Calculated properties

monoclinic PtSeTe in P21/m, No. 11 by GGA-PBEsol -> cell volume V 132.6 Å³, number of atoms in the cell 6
orthorhombic LiSb3O4Br2 in Amm2, No. 38 by HSE -> cell volume (20 atoms) 351.9 Å³, volume per atom 17.60 Å³
tetragonal CaNi4Ga2 in I4/mcm, No. 140 by r²SCAN -> unit cell volume (Z = 4) 398.7 Å³
LaAuSi in Cmcm by HISS -> volume of the conventional unit cell (Z = 4) 278.7 Å³
InGa5P3Sb3 in P3m1 by optPBE-vdW -> volume of the unit cell 319.5 Å³, number of atoms in the cell 12, volume per atom 26.63 Å³
demicheleite-(I) (bismuth sulfide iodide) by rev-vdW-DF2 -> unit cell volume 368.4 Å³, number of formula units Z 4
orthorhombic In3GaAs4 in Pmm2, No. 25 by HISS -> cell volume 211.5 Å³, number of formula units Z 1
LaCuSi in P63/mmc by GGA-PBEsol -> unit cell volume (Z = 2) 124.3 Å³
rhombohedral Ca3Ru in R-3c, No. 167 by r²SCAN -> unit cell volume (hexagonal axes) 789.8 Å³, number of atoms in the cell 24
B2 AuZn in Pm-3m by SevenNet-0 (machine-learned potential) -> unit cell volume (Z = 1) 32.76 Å³, volume per atom 16.38 Å³
monoclinic AgSb2 in P21/c, No. 14 by PBE+D3(BJ) -> volume of the unit cell 346.8 Å³, number of atoms in the cell 12, volume per atom 28.90 Å³
monoclinic Lu2Si2Se7 in C2/m, No. 12 by MACE-MPA-0 (machine-learned potential) -> unit cell volume (Z = 2) 626.3 Å³
double perovskite Cs2AgInF6 in Fm-3m by GGA-PBEsol -> volume of the unit cell 732.0 Å³, number of atoms in the cell 40, volume per atom 18.30 Å³
hexagonal PdIrSi in P-62m, No. 189 by GGA-PBE -> volume of the conventional unit cell (Z = 3) 130.0 Å³
Ru2GeSi in P21 by GGA-PBE -> unit cell volume (8 atoms) 111.7 Å³
wurtzite aluminium phosphide by PET-OMAD-S+D3(BJ) (machine-learned potential) -> conventional cell volume 79.86 Å³, number of atoms in the cell 4
triclinic ScNbO3 in P1, No. 1 by r²SCAN -> conventional cell volume (60 atoms) 694.8 Å³, volume per atom 11.58 Å³
monoclinic Fr2ThPo3 in C2/m, No. 12 by r2SCAN+rVV10 -> unit cell volume 1181 Å³, number of atoms in the cell 24
tetragonal beryllium chloride in I41/acd, No. 142 by r2SCAN+rVV10 -> volume of the unit cell 1981 Å³, number of formula units Z 32
rhombohedral MnPbO3 in R-3, No. 148 by MACE-MPA-0 (machine-learned potential) -> unit cell volume (hexagonal axes, Z = 6) 506.8 Å³
cubic Ge5C3 in P-43m, No. 215 by DFT-LDA -> volume of the unit cell 112.5 Å³, number of formula units Z 1
Na2W2Re2O13 in I4/mmm by r²SCAN -> unit cell volume 468.2 Å³, number of atoms in the cell 38, volume per atom 12.32 Å³
monoclinic RbBi5Te8 in C2/m, No. 12 by r2SCAN+rVV10 -> unit cell volume (28 atoms) 1057 Å³
monoclinic Nd2IrAg in P21/m, No. 11 by r²SCAN -> conventional cell volume (Z = 2) 202.8 Å³
rhombohedral GaAlNSb in R3m, No. 160 by PBE+D4 -> unit cell volume (hexagonal axes, 12 atoms) 216.5 Å³
monoclinic YScSi2O7 in C2, No. 5 by MACE-MPA-0 (machine-learned potential) -> conventional cell volume 275.8 Å³, number of formula units Z 2
tetragonal CoAuSn4 in P4/mmm, No. 123 by MACE-MPA-0 (machine-learned potential) -> unit-cell volume (Z = 1) 137.8 Å³, volume per atom 22.97 Å³
tetragonal Hf2Nb2Rh in I4/mmm, No. 139 by r²SCAN -> volume of the conventional unit cell 182.8 Å³, number of formula units Z 2, volume per atom 18.28 Å³
tetragonal Ca2AsVO6 in I4/m, No. 87 by PET-OMat-S (machine-learned potential) -> cell volume V (Z = 2) 223.9 Å³
Mg3Sn2Se5 in R-3m by r²SCAN -> unit cell volume (hexagonal axes, Z = 3) 703.2 Å³
zincblende SiSn by vdW-DF-cx -> cell volume (8 atoms) 219.1 Å³
orthorhombic Ca2NbSbO7 in Ima2, No. 46 by r²SCAN -> unit cell volume (44 atoms) 562.8 Å³